According to r2SCAN+rVV10, BrEuO (#129) has a B/G of 1.45, a longitudinal sound velocity of 3.36 km/s, a S-wave velocity V$_{S}$ of 2.02 km/s, an average speed of sound of 2.23 km/s, a characteristic Debye temperature Θ of 243 K and a theoretical minimum κ$_{L}$ of 0.55 W/(m·K).